hexagonal MgRhP (P-62m, #189), (20-21) surface plane by r2SCAN meta-GGA -> surface energy per unit area 1.20 J m-2
cubic MgSc2S4 (Fd-3m, #227), Sc_i defect by HSE06 hybrid DFT (remark: further charges may be stable) -> (+3/+2) thermodynamic transition level above the valence band edge 1.87 eV, (+3/+2) thermodynamic transition level below the conduction band edge 0.76 eV, (+2/+1) thermodynamic transition level above the valence band edge 2.41 eV, (+2/+1) thermodynamic transition level below the conduction band edge 0.23 eV
CsNpTeSe (R3m) by r2SCAN+rVV10 -> magnetization M 0.00 μ_B/atom
HfZr3C2N2 (Pmm2), Mo substituting for Zr (site 3 of 3), 1 in 12 by HSE06 hybrid DFT -> substitution energy E_sub 2.71 eV
C14H12CdN4O5S2 (C2/c) by r2SCAN+rVV10 shifted to the HSE06 gap -> threshold energy for direct absorption of 1 per micrometer 3.35 eV, calculated absorption onset energy minus bandgap 0.03 eV, threshold energy for direct absorption of 10 per micrometer 4.78 eV, α_dir(589 nm) 0.00 per μm, ideal PCE at 0.5 μm absorber thickness (direct transitions only) 1.7 %
CuIn8 (I4/mmm) by r2SCAN meta-GGA -> optical dielectric constant (real part, 633 nm) -42, absorptive part ε2 of the complex permittivity for 633 nm light 15
rhombohedral Zr2Fe3Al (R-3m, #166) by r2SCAN meta-GGA -> number of electrons in occupied 4d states per Zr atom 3.2, Zr 4d-band center vs. EF (occupied states) -1.90 eV, number of electrons in occupied 3d states per Fe atom 6.7, Fe 3d-band center vs. EF (occupied states) -2.38 eV, number of electrons in occupied 3p states per Al atom 2.6, Al 3p-band center vs. EF (occupied states) -2.90 eV
Y3As2S (P-3m1) by r2SCAN meta-GGA -> S 3p-band center vs. EF (occupied states) -5.26 eV
monoclinic CuMgInTe3 (Cm, #8), Sn_In defect by r2SCAN+rVV10 with HSE06 band edges -> ZPL (h⁺ capture at q = 0) 0.84 eV, lattice relaxation energy for hole capture by the 0 charge state 0.20 eV, mean energy of the phonons coupled to hole capture by a centre of charge 0 16 meV, lower-bound estimate of the Huang–Rhys parameter S for hole trapping in charge state 0 12.1, classical hole capture barrier (q = 0) 0.51 eV, emission maximum assuming radiative hole capture by a center of charge 0 0.64 eV
VSe3 (Cmcm), at 1 GPa by r2SCAN+D3(BJ) -> mean density of states in a window of roughly ±0.2 eV centred on EF 0.376 states/eV per atom
monoclinic BaWN3 (P2, #3) by HSE06 hybrid DFT -> calculated energy band gap 1.74 eV
monoclinic TaMo6Cr (Cm, #8) by MACE-MPA-0 (machine-learned potential) -> isotropic shear modulus μ (Hill approximation) 103.2 GPa, Young's modulus (Voigt–Reuss–Hill average) 277.1 GPa, maximum zone-centre phonon frequency ω_max of the modelled cell 247.2 cm⁻¹, energy relative to the Cmmm ordering -2.042 meV per atom, Poisson's ratio (Voigt–Reuss–Hill average) 0.343, isotropic aggregate VP 6.333 km/s
orthorhombic Ag2SbBS4 (Pmn21, #31) by r2SCAN meta-GGA -> E_f -0.26 eV per atom
trigonal Sr6NiAg (P-31c, #163) by r2SCAN meta-GGA -> magnetization M 0.01 μ_B/atom
NaMnO2 (Pmmn) by r2SCAN+U -> magnetization M 0.00 μ_B/atom
tetragonal Fe2CoNi (P4/mmm, #123), double counting: fixed, bands: pbesol, kelvin: 600 by PBEsol+DMFT at 600 K with a fixed double counting -> minimum of the magnetic-ion character at the VBM and at the CBM (DMFT, 0 if gapless or if the gap is set by a wide band) 0.00 %, site-averaged persistent magnetic moment μ_Fe in DMFT 2.43 Bohr magnetons
monoclinic SrFe2F6 (C2/m, #12) by r2SCAN+U shifted to the HSE06 gap -> n(589 nm) at 8° from the a axis 1.46, refractive index at 589 nm for light polarized at 46° to b 1.48, refractive index at 589 nm for light polarized at 44° to b 1.48
MgScZr, slab cut parallel to the (100) plane, about 8 Å thick by r2SCAN meta-GGA -> vacuum work function 3.15 eV
monoclinic W3Al2Si4 (C2, #5) by r2SCAN meta-GGA (remark: metallic, and in good metals electrons carry most of the heat) -> κe (Wiedemann–Franz, 300 K) 15 W/m-K, bulk modulus divided by modulus of rigidity 1.38, speed of longitudinal sound waves 6.66 km/s, transverse wave speed cT 4.04 km/s, average sound velocity 4.46 km/s, characteristic Debye temperature Θ 553 K, κL,min 1.4 W/m-K
β-MoSi2 (P6222), neutral Mo vacancy, Mo-rich by r2SCAN meta-GGA -> E_f (unrelaxed) 3.64 eV, ΔM_tot 0.0 Bohr magnetons
orthorhombic CuMnPdO4 (Imma, #74) by r2SCAN+U shifted to the HSE06 gap -> calculated absorption onset energy minus bandgap 0.45 eV, threshold energy for direct absorption of 10 per micrometer 1.32 eV, α_dir(589 nm) 63 per μm, ideal PCE at 0.5 μm absorber thickness (direct transitions only) 16.6 %
film of P63mc AlN(10-10) on P21/c Ba2TiO4(010) by r2SCAN+rVV10 -> work of separation (WoS) 1.10 J m-2, shortest interfacial contact distance 1.77 Å, interface dipole 1.37 eV
orthorhombic Ba2BiFeS5 (Pnma, #62) by LAK -> E_f -1.45 eV per atom
tetragonal PoSe (P4/mmm, #123) by PET-MAD-S 1.6 (machine-learned potential) -> volume per atom 29.7 Å³ per atom
CdI2-type HfS2 by HSE06+SOC -> S_undoped(900 K) with DOS scattering 187 μV/K
rhombohedral ordered CaTe0.5Se0.5 (R-3m, #166), (10-14) surface plane by r2SCAN+rVV10 -> surface ionization potential (IP) 4.71 eV
tetragonal CaGa (I4/mmm, #139) by r2SCAN meta-GGA -> number of electrons in occupied 4s states per Ga atom 1.4, Ga 4s-band center vs. EF (occupied states) -5.88 eV, number of electrons in occupied 4p states per Ga atom 2.8, Ga 4p-band center vs. EF (occupied states) -1.72 eV
stannite Cu2CdSnS4 (I-42m, #121) by r2SCAN meta-GGA -> bulk modulus divided by modulus of rigidity 2.81, speed of longitudinal sound waves 4.72 km/s, transverse wave speed cT 2.32 km/s, average sound velocity 2.60 km/s, characteristic Debye temperature Θ 280 K, κL,min 0.68 W/m-K
triclinic C4H5N3O2 (P1, #1), at 1.5 GPa by DFT-LDA -> calculated minimum vertical band gap 2.106 eV
monoclinic W5Nb3 (Pm, #6) by MACE-MPA-0 (machine-learned potential) -> bulk modulus K 243 GPa
tetragonal MoFeNiPt (I-4m2, #119) by r2SCAN+SOC -> iron orbital moment m_orb for S ∥ c 0.060 Bohr magnetons, platinum orbital moment m_orb for S ∥ c 0.027 Bohr magnetons
tetragonal Ti2ReHg (P4/mmm, #123) by r2SCAN meta-GGA -> D(EF) 0.67 per eV per atom